{"formula": "monoclinic BaV3O8", "sg": "C2/m, no. 12", "case": "+1% biaxial strain in the (001) plane", "xc": "r2SCAN meta-GGA", "average DOS within approximately ±0.4 eV of the Fermi level [states/eV per atom]": 0.158, "near-E_F spin polarization [%]": 97.92, "max. atomic spin moment m_s [μ_B]": 0.903, "strain energy [meV per atom]": 0.829, "mean in-plane normal stress in the tension-positive convention [GPa]": 1.124}